Hf2ZrTiO8 [No. 3] by PET-OMat-S (machine-learned potential) => conventional cell volume 163.8 Å³, number of formula units Z 1, volume per atom 13.65 Å³